Simulation summary

Calculations on KMo2O6 (space group No. 123) with r2SCAN+U yield a total magnetic moment per formula unit of 0.00 μB.

Calculations on Fe3GeHf3Pb2 (space group No. 174) with MS2 (remark: another spin order may be lower) yield a total magnetic moment per formula unit of 4.82 μB.

Calculations on Ag2Ge2Sm (space group No. 139) with PBEsol+SOC (remark: other calculations of this phase find no net moment) yield a total magnetic moment per formula unit of 5.65 μB.

With r2SCAN meta-GGA, we obtain for Mg12O13 (space group No. 67) a total magnetic moment per formula unit of 0.00 μB.